| formula | space group | theory | result |
|---|---|---|---|
| BeIn<sub>2</sub>SiN<sub>4</sub> | I-42m | DFT (LDA) | unit cell volume 180.7 Å³; number of atoms in the cell 16; volume per atom 11.30 Å³ |
| Rb<sub>2</sub>CdCl<sub>2</sub>Br<sub>2</sub> | I4/mmm | DFT (r2SCAN) | volume of the unit cell (Z = 2) 467.5 Å³ |
| KLaHf<sub>2</sub>O<sub>6</sub> | P4/mmm | DFT-PBEsol | unit cell volume 135.8 Å³; number of formula units Z 1 |
| Cd5S3SeTe | R3m | DFT (r2SCAN) | conventional cell volume (hexagonal axes) 836.6 Å³; number of formula units Z 3 |
| HfNbSi2O8 | P2 | DFT (r2SCAN) | conventional cell volume 129.2 Å³; number of atoms in the cell 12 |
| Ba<sub>6</sub>Mn<sub>5</sub>O<sub>13</sub> | C2 | DFT (r2SCAN) | unit-cell volume 754.1 Å³; number of atoms in the cell 48 |
| CaIn<sub>2</sub>Sn | P4/mmm | DFT-PBEsol | volume of the conventional unit cell (4 atoms) 101.0 Å³; volume per atom 25.26 Å³ |
| rock-salt iron(II) oxide | - | mBEEF | cell volume 78.17 Å³; number of atoms in the cell 8; volume per atom 9.771 Å³ |
| YHF | F-43m | DFT (LDA) | unit-cell volume (Z = 4) 148.0 Å³; volume per atom 12.33 Å³ |
| CaSc2In3 | P4/mmm | DFT-PBEsol | volume of the unit cell (Z = 1) 140.2 Å³ |
| CaPbC<sub>4</sub>N<sub>4</sub>S<sub>4</sub> | C2 | SevenNet-l3i5 (machine-learned potential) | volume of the conventional unit cell 532.1 Å³; number of atoms in the cell 28 |
| CsInCl<sub>2</sub> | C2/m | r2SCAN+rVV10 | unit cell volume (16 atoms) 566.2 Å³ |
| InGa3Al2As6 | Pm | DFT (r2SCAN) | unit-cell volume (Z = 1) 284.2 Å³; volume per atom 23.68 Å³ |
| Cd<sub>2</sub>Hg<sub>2</sub>SeTe<sub>3</sub> | R-3m | DFT-PBEsol | unit cell volume (hexagonal axes) 625.5 Å³; number of formula units Z 3 |
| Zr2CrFe3 | Pm | DFT (r2SCAN) | volume of the conventional unit cell 183.0 Å³; number of formula units Z 2 |
| KInGaAlS<sub>4</sub> | C2/c | HSEsol | volume of the conventional unit cell 1557 Å³; number of formula units Z 8 |
| ScTiNi<sub>5</sub>Pd | P4/mmm | DFT-PBEsol | volume of the conventional unit cell 98.16 Å³; number of atoms in the cell 8 |
| hexagonal InCsI4 | P6222, hexagonal | DFT-PBE | volume of the conventional unit cell 1348 Å³; number of atoms in the cell 18 |
| YZrZn<sub>2</sub> | P4/mmm | MS1 | conventional cell volume (4 atoms) 81.31 Å³; volume per atom 20.33 Å³ |
| rock-salt silver chloride | Fm-3m | PET-OMAD-S (machine-learned potential) | unit cell volume 161.5 Å³; number of atoms in the cell 8; volume per atom 20.19 Å³ |
| DyAgAu4 | I-4m2 | DFT-PBEsol | cell volume 229.7 Å³; number of formula units Z 2; volume per atom 19.14 Å³ |
| Zr8TaSi7O32 | I-4 | PBE0 | volume of the conventional unit cell (96 atoms) 958.1 Å³ |
| spinel cadmium indate | - | PBEsol+D3(BJ) | unit-cell volume (56 atoms) 767.9 Å³ |
| Ge2Te3 | P-31m | DFT (r2SCAN) | volume of the conventional unit cell 308.3 Å³; number of formula units Z 2 |